When CuPtFe2 in P4/mmm is calculated with r2SCAN, the field gradient's asymmetry (Fe) is 0.96, the field gradient Vzz (Cu) is 1.08 ×10²¹ V/m², the field gradient's asymmetry (Cu) is 0.00, the quadrupole coupling size (Cu) is 5.76 MHz and the highest NQR line (Cu) is 2.88 MHz.

When a (11-20)-oriented surface of ordered Hg0.2Zn0.8S0.2Te0.8 in R3m (8.5 Å slab) is calculated with HSE06, the calculated smallest direct gap is 2.220 eV.

We ran HSE06 on a Se interstitial in ordered MoSe1.5S0.5 in P3m1 and found that its transition level above valence band (+1/0) is 0.29 eV and its transition level below conduction band (+1/0) is 0.93 eV.

We ran r2SCAN on GaMnB in Cmmm and found that its highest phonon frequency is 914 cm-1, its mean phonon frequency is 323 cm-1, its Debye temperature of the mean phonon frequency is 619 K, its widest phonon gap is 134 cm-1, its zero point energy is 60.0 meV/atom and its isochoric specific heat at 298 K is 0.440 J/(g K).

We ran r2SCAN on Ga2Pd3Sc in P63/mmc and found that its states at the Fermi level is 0.39 per eV per atom.

We ran r2SCAN on Mn3FePt12 in P4/mmm and found that its bulk modulus is 233 GPa.

When Sc2Ni3Si5 in Cmc21 is calculated with r2SCAN, the mean Bader charge (Sc) is 1.54 e, the mean Bader charge (Ni) is -0.96 e and the mean Bader charge (Si) is -0.04 e.

We ran r2SCAN on InAgPtPd in Pmmm and found that its elastic constant (C44) is 62.1 GPa, its elastic constant (C55) is 73.3 GPa and its elastic constant (C66) is 76.1 GPa.